Computed values

1. CaLa₂YRu in No. 123: DFT-r2SCAN energy above hull 62 meV/atom, cohesive energy 4.24 eV/atom, states at Fermi level 0.95 per eV per atom, unenhanced Sommerfeld coefficient 11.25 mJ/(mol K²), density 4.83 g/cm³
2. LaZrTaIr₂ in No. 119: DFT-r2SCAN energy above hull 7 meV/atom, cohesive energy 7.14 eV/atom, states at Fermi level 0.55 per eV per atom, unenhanced Sommerfeld coefficient 6.45 mJ/(mol K²), density 12.05 g/cm³, formation energy with spin-orbit coupling -0.779 eV/atom
3. La₃Ga₂Ge₃ in No. 63: DFT-r2SCAN energy above hull 12 meV/atom, cohesive energy 4.51 eV/atom, states at Fermi level 0.31 per eV per atom, unenhanced Sommerfeld coefficient 5.84 mJ/(mol K²), density 6.66 g/cm³
4. BaAg2S2 in I4/mmm: PET-OMAD-S (machine-learned potential) entropy at 298.15 K 215.05 J/(mol K)
5. HfTa₂Se₆ in No. 12: r2SCAN+rVV10 energy above hull 41 meV/atom, cohesive energy 5.50 eV/atom, states at Fermi level 0.51 per eV per atom, unenhanced Sommerfeld coefficient 10.80 mJ/(mol K²), density 8.12 g/cm³, formation energy with spin-orbit coupling -1.097 eV/atom
6. amorphous Fe₀.₇₁Ta₀.₀₈B₀.₂₁: DFT-r2SCAN (remark: a learned potential made the glass) vibrational entropy at 300 K 3.08 k_B per atom, zero-point energy 48.9 meV/atom
7. FeAs2 in Pnnm, at 8 GPa: PET-OMAD-S (machine-learned potential) lowest optical phonon at the zone centre (negative if imaginary) 117.2 cm⁻¹, mean linear thermal expansion coefficient at 300 K 8.390 10⁻⁶/K, mean Grüneisen parameter at 300 K 1.702, heat capacity at constant pressure at 300 K 67.77 J/(mol K), entropy at 298.15 K 75.42 J/(mol K); vs experiment: FeAs2 (Pnnm) at ambient pressure: heat capacity = 74.1 J/(mol K) (323 K); FeAs2 (loellingite, Pnnm) at ambient pressure: standard entropy = 80.06 J/(mol K) (298 K)
8. ordered Ga₀.₂₅Al₀.₇₅N in No. 8: DFT-r2SCAN lowest optical phonon at the zone centre (negative if imaginary) 185.5 cm⁻¹, mean linear thermal expansion coefficient at 300 K 2.927 10⁻⁶/K, mean Grüneisen parameter at 300 K 0.756, heat capacity at constant pressure at 300 K 31.16 J/(mol K), entropy at 298.15 K 22.72 J/(mol K)
9. TiVN in No. 129: PBEsol+DMFT electronic heat capacity coefficient γ 4.632 mJ/(mol K²)
10. Pt2In3 with Au on 2 of 8 Pt sites and Sn on 1 of 12 In sites: DFT-r2SCAN (remark: it fails the test of stability) volume change on forming from the elements -6.31 %, heat of formation -0.477 eV/atom, energy above competing phases 0.074 eV/atom
11. Co₃Pt₅(110) in No. 123, d_slab = 3.8 Å: PBEsol+DMFT electronic heat capacity coefficient γ 273.92 mJ/(mol K²)
12. Fe₂PtPdSiGe in No. 99, 1/1 superlattice: PBEsol+DMFT electronic heat capacity coefficient γ 119.52 mJ/(mol K²)
13. triuranium silicide (U₃Si) in No. 139, element: U: r2SCAN, harmonic ratio of the lowest phonon gap's upper edge to its lower (1 if there is no gap) by r2SCAN 2.2, zero-point energy by r2SCAN 26.1 meV per atom, vibrational entropy at 298 K by r2SCAN 158.4 J/(mol K), mean frequency of U's vibrations by r2SCAN 92 cm⁻¹, mean force constant of U by r2SCAN 128 N/m, root-mean-square displacement of U along one axis at 0 K by r2SCAN 0.0289 Å; vs experiment: U3Si (tetragonal, I4/mcm): standard entropy = 173.8 J/(mol K) (298 K)
14. Ta3Ir4Ti in P4/mmm: PBEsol+DMFT electronic heat capacity coefficient γ 14.304 mJ/(mol K²)
15. magnesium imide (MgNH) in No. 175: DFT-r2SCAN isochoric heat capacity (50 K) 4.2 J/(mol K), isochoric heat capacity (100 K) 13.5 J/(mol K), isochoric heat capacity (200 K) 33.6 J/(mol K), isochoric heat capacity (298 K) 46.2 J/(mol K), isochoric heat capacity (600 K) 60.3 J/(mol K), isochoric heat capacity (1000 K) 65.7 J/(mol K)
16. Cu2PdSiS4 in I-42m: DFT-r2SCAN energy above hull 88 meV/atom, cohesive energy 4.01 eV/atom, states at Fermi level 0.44 per eV per atom, unenhanced Sommerfeld coefficient 8.32 mJ/(mol K²), density 4.51 g/cm³
17. sulvanite copper tantalum telluride (Cu3TaTe4): harmonic phonons in HSE06 (as a correction to r2SCAN's) vibrational entropy at 298 K by HSE06 328.8 J/(mol K), harmonic heat capacity at 298 K by HSE06 192.0 J/(mol K), ratio of the lowest phonon gap's upper edge to its lower (1 if there is no gap) by HSE06 1.13, highest phonon at Γ without the LO shift by HSE06 227 cm⁻¹, most imaginary phonon (negative, or 0 if there is none) by HSE06 0 cm⁻¹, lowest optical phonon at Γ (negative if imaginary) by HSE06 60 cm⁻¹
18. FeRh₅Zn₂B₂ in No. 127: DFT-r2SCAN energy above hull 66 meV/atom, cohesive energy 5.09 eV/atom, states at Fermi level 0.26 per eV per atom, unenhanced Sommerfeld coefficient 6.1 mJ/(mol K²), density 9.77 g/cm³
19. Ta₆RuRh₅ in No. 71: DFT-r2SCAN energy above hull 46 meV/atom, cohesive energy 7.23 eV/atom, states at Fermi level 0.76 per eV per atom, unenhanced Sommerfeld coefficient 21.5 mJ/(mol K²), density 15.05 g/cm³, formation energy with spin-orbit coupling -0.468 eV/atom
20. MnPd₂Au₅ in No. 55: DFT-r2SCAN energy above hull 0.0 meV/atom, cohesive energy 3.80 eV/atom, states at Fermi level 0.26 per eV per atom, unenhanced Sommerfeld coefficient 4.88 mJ/(mol K²), density 15.71 g/cm³, formation energy with spin-orbit coupling -0.239 eV/atom
21. Zr₄In₂BN in No. 164: DFT-r2SCAN energy above hull 70 meV/atom, cohesive energy 5.69 eV/atom, states at Fermi level 0.38 per eV per atom, unenhanced Sommerfeld coefficient 7.12 mJ/(mol K²), density 6.90 g/cm³
22. LiMgCd₆ in No. 187: DFT-r2SCAN energy above hull 0.0 meV/atom, cohesive energy 1.35 eV/atom, states at Fermi level 0.26 per eV per atom, unenhanced Sommerfeld coefficient 4.88 mJ/(mol K²), density 7.21 g/cm³
23. Na₃PdBr₆ in No. 148: r2SCAN+rVV10 energy above hull 67 meV/atom, cohesive energy 2.83 eV/atom, states at Fermi level 0.55 per eV per atom, unenhanced Sommerfeld coefficient 13.0 mJ/(mol K²), density 3.92 g/cm³
24. ordered Hf₀.₂Zr₀.₈ in No. 74: DFT-r2SCAN energy above hull 56 meV/atom, cohesive energy 5.79 eV/atom, states at Fermi level 1.05 per eV per atom, unenhanced Sommerfeld coefficient 2.46 mJ/(mol K²), density 7.84 g/cm³, formation energy with spin-orbit coupling 0.036 eV/atom
25. AgCu₂PSe₄ in No. 121: DFT-r2SCAN isochoric heat capacity (50 K) 77.6 J/(mol K), isochoric heat capacity (100 K) 135.2 J/(mol K), isochoric heat capacity (200 K) 176.0 J/(mol K), isochoric heat capacity (298 K) 188.0 J/(mol K), isochoric heat capacity (600 K) 196.8 J/(mol K), isochoric heat capacity (1000 K) 198.4 J/(mol K)
26. Cu₇Cd₄As in No. 58: DFT-r2SCAN energy above hull 22 meV/atom, cohesive energy 2.89 eV/atom, states at Fermi level 0.28 per eV per atom, unenhanced Sommerfeld coefficient 7.9 mJ/(mol K²), density 9.06 g/cm³
27. 12L-perovskite Ba₄CeIr₃O₁₂: DFT-r2SCAN energy above hull 0.0 meV/atom, cohesive energy 5.65 eV/atom, states at Fermi level 0.33 per eV per atom, unenhanced Sommerfeld coefficient 15.4 mJ/(mol K²), density 8.18 g/cm³, formation energy with spin-orbit coupling -2.283 eV/atom
28. HfZr2TaN in P4/mmm: DFT-r2SCAN energy above hull 96 meV/atom, cohesive energy 6.84 eV/atom, states at Fermi level 0.56 per eV per atom, unenhanced Sommerfeld coefficient 6.60 mJ/(mol K²), density 10.29 g/cm³, formation energy with spin-orbit coupling -0.744 eV/atom
29. RuGeSi in No. 129: PBEsol+DMFT electronic heat capacity coefficient γ 2.325 mJ/(mol K²)
30. ZrWO₄ in No. 141: r2SCAN+U vibrational entropy (50 K) 4.2 J/(mol K), vibrational entropy (100 K) 21.0 J/(mol K), vibrational entropy (200 K) 63.6 J/(mol K), vibrational entropy (298 K) 102.6 J/(mol K), vibrational entropy (600 K) 191.4 J/(mol K), vibrational entropy (1000 K) 264.0 J/(mol K)
31. LaNiZn in No. 189: PBEsol+DMFT electronic heat capacity coefficient γ 6.066 mJ/(mol K²)
32. Sc8Ni2Ru in C2/m: DFT-r2SCAN energy above hull 0.0 meV/atom, cohesive energy 4.68 eV/atom, states at Fermi level 1.10 per eV per atom, unenhanced Sommerfeld coefficient 28.5 mJ/(mol K²), density 4.44 g/cm³